{"formula": "CuAu3(111) deposited on Th3N4(0001)", "xc": "r2SCAN+rVV10", "remark": "this method failed a lab check: work of separation", "work of separation [J/m²]": 1.37}